Computed values

TiZrSr$_2$O$_6$ in Fm$\bar{3}$m by PBE => cell volume V 537.5 Å³, number of formula units Z 4
BiZnTi in I4/mmm by PBEsol => cell volume V (Z = 4) 237.5 Å³
InLaS$_2$ in R$\bar{3}$m by HSE03 => cell volume V (hexagonal axes, Z = 3) 348.8 Å³
W$_2$Ta$_2$CN$_3$ in Imm2 by PBEsol => cell volume V 166.6 Å³, number of formula units Z 2
Pb$_3$Pd$_5$ in C2/c by r2SCAN => cell volume V 606.7 Å³, number of formula units Z 4
MoZrS$_2$Te$_2$ in P$\bar{6}$m2 by LDA => cell volume V 133.7 Å³, number of atoms in the cell 6
Cu$_5$Li$_2$S$_5$ in C2 by r2SCAN => cell volume V (Z = 2) 376.8 Å³
Ag$_2$PdSc$_3$ in P4/mmm by r2SCAN+D3(BJ)-ATM => cell volume V 113.8 Å³, number of formula units Z 1, volume per atom 18.97 Å³
Co$_8$NbHf$_3$ in R3m by r2SCAN => cell volume V (hexagonal axes) 484.6 Å³, number of formula units Z 3
SnSr$_4$S$_5$ in I4/mmm by r2SCAN => cell volume V (Z = 2) 541.3 Å³
AgMg2GaO4 in I-42m by SOGGA => cell volume V 200.3 Å³, number of formula units Z 2, volume per atom 12.52 Å³
InAl5P3Bi3 in P3m1 by PET-MAD-S 1.6 (machine-learned potential) => cell volume V 320.9 Å³, number of atoms in the cell 12, volume per atom 26.74 Å³
SnRb$_2$SeTe in P2$_1$/m by r2SCAN => cell volume V 431.2 Å³, number of atoms in the cell 10, volume per atom 43.12 Å³
B$_3$AlN$_3$As in Cm by HSE06 => cell volume V 139.5 Å³, number of atoms in the cell 16, volume per atom 8.718 Å³
anatase-type ZrO2 in I41/amd by r2SCAN => cell volume V (Z = 4) 172.3 Å³
Os$_3$Ta in Pm$\bar{3}$m by PBEsol => cell volume V 58.93 Å³, number of atoms in the cell 4
CaCF in C2/m by r2SCAN => cell volume V 174.0 Å³, number of formula units Z 4
IrHf$_2$Ge in Pmn2$_1$ by r2SCAN => cell volume V 294.6 Å³, number of atoms in the cell 16
Y$_3$PS$_3$ in R3c by r2SCAN+rVV10 => cell volume V (hexagonal axes) 871.9 Å³, number of atoms in the cell 42
layered LiCoO2 in R-3m by PBE+U => cell volume V (hexagonal axes) 98.76 Å³, number of formula units Z 3
In$_2$Cu$_2$SeS$_3$ in C2 by r2SCAN => cell volume V 352.0 Å³, number of formula units Z 2
WC-type molybdenum phosphide by PBE => cell volume V 29.11 Å³, number of formula units Z 1
InAlS3 in Cmc21 by r2SCAN+rVV10 => cell volume V (Z = 4) 418.4 Å³
BiLiCs$_2$Cl$_6$ in Fm$\bar{3}$m by LDA => cell volume V 1083 Å³, number of formula units Z 4
Hf$_2$CrMgN$_4$ in I$\bar{4}$m2 by r2SCAN => cell volume V 172.5 Å³, number of formula units Z 2, volume per atom 10.78 Å³
BaVB$_2$O$_6$ in R$\bar{3}$ by r2SCAN+U => cell volume V (hexagonal axes, 30 atoms) 354.3 Å³
Ti2FeCo3Ge2 in Pn-3m by r2SCAN => cell volume V 195.2 Å³, number of atoms in the cell 16
Zn$_6$IrRu in Fm$\bar{3}$m by r2SCAN => cell volume V 430.4 Å³, number of atoms in the cell 32
Ga$_2$Pd$_2$Ba in I4/mmm by PBEsol => cell volume V 210.8 Å³, number of atoms in the cell 10
Al2VO5 in Pnnm by r2SCAN+U => cell volume V (32 atoms) 369.0 Å³
ordered FrBr$_{0.5}$Cl$_{3.5}$ in I4/mmm by r2SCAN+rVV10 => cell volume V 644.0 Å³, number of atoms in the cell 20
tetragonal CoBaS$_2$ by r2SCAN => cell volume V (Z = 2) 184.3 Å³